First-principles data

AlAsO4 (Cmmm) by r2SCAN0 => computed band gap 4.7 eV
3R-niobium diselenide, -1% uniaxial strain along [11-20] by r2SCAN+D3(BJ) => computed band gap 0.0 eV; vs experiment: unstrained NbSe2 (2H, P63/mmc): band gap = 0 eV (a metal, no gap)
CuO (cupric oxide) (P3m1, No. 156) by PBEsol => computed band gap 0.0 eV
ferroelectric orthorhombic zirconia by HSE06 => computed band gap 5.5 eV; vs experiment: ZrO2 (phase not stated): band gap = 5.8 eV (gate oxide)
Cu2Zr2O5 (P21), no spin by r2SCAN => computed band gap 0.8 eV
Zr2VNiGe2 (P-4m2, No. 115) by r2SCAN => computed band gap 0.0 eV
Cr2NbMoN4 (11-20) (P3m1, No. 156), 7.0 Å film by HSE06 => computed band gap 0.0 eV
rhombohedral PrMn7O12 by HSE06 (remark: 4f levels left out) => computed band gap 0.0 eV